Computed values

* zinc monoselenide (ZnSe), aluminum on the zinc site complexed with aluminum on the zinc site (Al_Zn–Al_Zn): hybrid DFT (HSE06) total magnetic moment in charge state +2 0 μB
* Al2AsSe4 in #126: r2SCAN+rVV10 distance to the convex hull 40 meV/atom, cohesive energy 3.76 eV atom⁻¹, theoretical density 4.23 g/cm³
* NbIrSn in #216: rSCAN calculated energy band gap 0.86 eV
* AgGeAsO5 in #15, neutral germanium vacancy (V_Ge), supercell size: 32 atoms: DD-RSH-CAM (remark: doubtful) calculated width of the largest electronic gap close to E_F 3.441 eV